Crystal  Space group  System  Functional  Result
Mn1 Ru1  Pm3̄m  (111) surface, outermost layer a half-occupied layer of Ru, subsurface Mn  r2SCAN  moment within spheres of topmost atoms (Mn) 3.94 μB
Fe1 Pt4  I4/m  (110) surface, outermost layer a half-occupied layer of Fe, subsurface Pt  r2SCAN  moment within spheres of topmost atoms (Fe) 3.49 μB; moment within spheres of topmost atoms (Pt) 0.26 μB
Be13 Np1  Fm3̄c  (100) surface, outermost layer a half-occupied layer of Np, subsurface 2 Be  r2SCAN  moment within spheres of topmost atoms (Np) 3.85 μB
CuWO₄ (copper tungstate)  P1̄  (221) surface, outermost layer a half-occupied layer of O, subsurface a half-occupied layer of O and CuO  r2SCAN  moment within spheres of topmost atoms (Cu) 0.61 μB
BaCoO2  P3121  (01-12) surface, ending in O over O and Co  r²SCAN+U  moment within spheres of topmost atoms (Co) 2.29 μB
triclinic Chevrel phase EuMo₆S₈  -  (010) surface, outermost layer a half-occupied layer of Eu, subsurface S  r2SCAN  moment within spheres of topmost atoms (Eu) 6.59 μB
Fe3 Ni2  Immm  (011) surface, outermost layer Ni, subsurface Fe  r2SCAN  moment within spheres of topmost atoms (Ni) 0.88 μB; moment within spheres of topmost atoms (Fe) 3.14 μB
OsBr₄ (osmium tetrabromide)  Pbca  (010) surface, outermost layer Br, subsurface Br and Os  r²SCAN+rVV10  moment within spheres of topmost atoms (Os) 1.09 μB